{"formula": "a-type KCuF3", "sg": "I4/mcm", "xc": "hybrid DFT (HSE06)", "unit-cell volume [Å³]": 276.8, "number of formula units Z": 4}